DFT results

HfCr3Al2C2 [P3m1] by TM => density of states within about 0.2 eV of the Fermi energy 0.606 states/eV per atom
tetragonal Y2Ti2O5Te2 [I4/mmm, No. 139] by r2SCAN+rVV10 => enthalpy of formation -2.96 eV/atom